Simulation summary

| compound | space group | system | functional | remark | result |
|---|---|---|---|---|---|
| WMo2S2Se2Te2 | P3m1, #156 | under biaxial strain of -1% in the (0001) plane | r²SCAN+D3(BJ) | - | energy relative to the unstrained cell 3.067 meV/atom; mean in-plane stress, positive in tension -2.308 GPa |
| CuAg3V4O12 | Immm, #71 | biaxially strained by +3% in the (001) plane, cell otherwise fixed | CHGNet 0.3.0 (machine-learned potential) | - | energy relative to the unstrained cell 25.22 meV/atom; mean in-plane stress, positive in tension 12.19 GPa |
| Rh2O3(II)-type In2O3 | - | +1.5% strain along [010], no Poisson relaxation | r²SCAN+D4 | - | energy relative to the unstrained cell 2.564 meV/atom; uniaxial stress, positive in tension 4.431 GPa |
| CdZn3O4 | R3m, #160 | under biaxial strain of -2.4% in the (11-20) plane | HSE06 | doubtful: two programs disagree under PBEsol | energy relative to the unstrained cell 9.277 meV/atom |
| fcc Au | - | under biaxial strain of +0.75% in the (111) plane | r2SCAN | doubtful | energy relative to the unstrained cell -0.257 meV/atom |